Compound, Space group, Case, Theory, Remark, Result
Li3Ru, "P6_3/mmc, no. 194", with the lattice vectors of Mg3Ru, DFT-PBEsol, -, magnetic moment per atom 0.29 μB/atom
YPSe3S, "P-1, no. 2", for T = 600 K, r2SCAN+rVV10, -, "median group velocity vg of the heat carriers in the most thermally resistive direction 1.1 km s⁻¹; median τph (heat carriers, lowest-κ direction) 14 ps"
Zr2PtS6, "P-3m1, no. 164", "Bi substitutional on Pt (BiPt), 1 out of 4", r2SCAN+D3(BJ), -, a-axis lattice constant 3.646 angstrom; cell parameter along the c axis 17.16 angstrom; mean dopant–neighbour distance over the 6 closest atoms 2.690 angstrom; volume change per atom 3.210 %
RuPt, "P4/mmm, no. 123", with the lattice vectors of FePt, MACE-MPA-0 (machine-learned potential), -, wavenumber of the lowest-lying optical phonon at the Brillouin zone centre (negative if imaginary) 169.9 cm⁻¹
Na3MnPu3S8, "R-3m, no. 166", -, DFT-HSE06, -, calculated electronic band gap 0.35 eV
CaTeO3, "P2_1, no. 4", -, DFT-r2SCAN, -, phonon frequency ω of the mode with the highest Raman intensity 803 cm⁻¹; % of total integrated Raman intensity in the dominant peak 19; differential Raman cross section per unit volume of the strongest line 160 ×10⁻⁹ per cm per sr; differential Raman cross section per unit volume summed over all lines 850 ×10⁻⁹ per cm per sr; isotropic average of the electronic dielectric tensor 3.28
LaGa3(BO3)4, "R32, no. 155", -, DFT-r2SCAN, -, electron eff. mass (ab plane) 1.6 mₑ; effective mass of electrons along the crystallographic c axis 2.9 mₑ
Pb2In3SbS8, R3m, -, r2SCAN+rVV10, -, Sb quadrupolar coupling magnitude 276 MHz; highest Sb NQR frequency 82.8 MHz
NaAlSi2O6 jadeite, -, -, DFT-r2SCAN, -, me* along b 0.44 mₑ; electron m* at 35° relative to the c axis 0.45 mₑ; electron effective mass at 35° from the normal to the bc plane 0.45 mₑ
Ti2Zn, "P6_3/mmc, no. 194", -, DFT-PBEsol, without LO-TO splitting, highest Γ-point phonon frequency 260 cm⁻¹
BaMgGeS4, "Fdd2, no. 43", -, r2SCAN+rVV10, -, convex hull distance ΔE_hull 10 meV/atom; cohesive energy Ec 4.36 eV atom⁻¹; density ρ 3.32 g/cm^3
Sr3As2, P-3m1, -, r2SCAN+rVV10, -, CBM effective mass 0.50 mₑ